Computed values

At the TPSS level, indium(III) phosphide shows a unit cell volume (Z = 4) of 210.5 Å³.